Simulation summary

HSE06+MBD-FI (on r2SCAN+rVV10's structures) predicts that 1T-PtS2 in P-3m1 (scheme: MBD-FI, parts: layers) has a HSE06+MBD-FI exfoliation energy of 14.3 meV/Å^2.